Calculated properties

rhombohedral F3Li4O2 (R-3m), compare: mixture by BEEF-vdW against the same mixture => BEEF-vdW energy relative to the mixture of competing phases 21 meV/atom
Ta4N5 (I4/m), compare: mixture by BEEF-vdW against the same mixture => BEEF-vdW energy relative to the mixture of competing phases 41 meV/atom